| Compound | Symmetry | Theory | Result |
|---|---|---|---|
| NaBeF3 | P21 | r²SCAN | conventional cell volume (10 atoms) 118.3 Å³ |
| Li2CuInF8 | Cmmm | r²SCAN | unit cell volume 267.8 Å³; number of atoms in the cell 24 |